First-principles data

| Crystal | Symmetry | System | Functional | Remark | Result |
|---|---|---|---|---|---|
| Ag5 Cu1 | #65 | -3% isotropic strain within the (001) plane | r²SCAN | doubtful: the k-mesh, or the interpolation on it, may be too coarse | DOS within ~0.2 eV of EF 0.263 states/eV per atom |
| Ru2CuNiAl4 | P4mm | - | GGA-PBEsol | - | DOS within ~0.2 eV of EF 0.555 states/eV per atom; Hill shear modulus 79.12 GPa; Hill-averaged Young's modulus 206.8 GPa; C11 262.6 GPa; C12 117.8 GPa; C13 158.4 GPa |
| Ba2Bi3 | Immm | -2% biaxial strain in the (001) plane | LDA | - | DOS within ~0.2 eV of EF 0.448 states/eV per atom |
| Hf1 Zn1 Zr4 | #123 | (110) slab, film thickness 4.4 Å | BEEF-vdW | - | DOS within ~0.2 eV of EF 1.366 states/eV per atom |
| As2 Bi3 Ga3 In2 | #44 | - | LDA | - | DOS within ~0.2 eV of EF 0.104 states/eV per atom |
| Hf1 Ni1 Si3 | #65 | - | BEEF-vdW | - | DOS within ~0.2 eV of EF 0.205 states/eV per atom |
| C1 V2 | #164 | +2% uniaxial strain parallel to [0001] | GGA-PBEsol | - | DOS within ~0.2 eV of EF 0.504 states/eV per atom; mean Fermi velocity ⟨vF⟩ 2.074 10⁵ m/s; E(ε) − E(0) 5.419 meV atom⁻¹; tension-positive uniaxial stress 8.267 GPa |
| Bi2 La2 P1 Sb1 Y2 | #10 | -1.2% isotropic strain within the (100) plane | GGA-PBEsol | - | DOS within ~0.2 eV of EF 0.179 states/eV per atom; E(ε) − E(0) 2.421 meV atom⁻¹; direction-averaged in-plane stress σip (positive for tension) -1.066 GPa |
| As1 Sb2 Sn3 | #139 | (001) slab, film thickness 17.9 Å | HSE12 | doubtful | DOS within ~0.2 eV of EF 0.401 states/eV per atom |
| Ba1 In3 Sr2 | - | (101)-cut slab, slab thickness ca. 8 Å, Miller indices {310} in the underlying cubic lattice, Ga substitution at the outermost In positions | HSE12s | - | DOS within ~0.2 eV of EF 0.564 states/eV per atom |
| C3 Hf1 Ta2 W1 | #160 | - | r²SCAN | - | DOS within ~0.2 eV of EF 0.273 states/eV per atom |
| Sc3O | P6322 | +1.5% biaxial strain in the (0001) plane | GGA-PBEsol | - | DOS within ~0.2 eV of EF 1.398 states/eV per atom; E(ε) − E(0) 4.076 meV atom⁻¹; direction-averaged in-plane stress σip (positive for tension) 2.735 GPa |
| Sn2 Y1 Zn1 | #129 | (100) slab, film thickness 6.5 Å | GGA-PBEsol | - | DOS within ~0.2 eV of EF 0.801 states/eV per atom |
| Hf2Te | C2/m | (100) surface, 22.6 Å film | HSE | - | DOS within ~0.2 eV of EF 0.446 states/eV per atom |
| Ni5In3Sn2 | Cmcm | (010) surface, 12.7 Å film | HSE | doubtful | DOS within ~0.2 eV of EF 0.363 states/eV per atom |
| Ag1 Se4 Te1 | #13 | (110) slab, film thickness 7.9 Å | r²SCAN | - | DOS within ~0.2 eV of EF 0.412 states/eV per atom |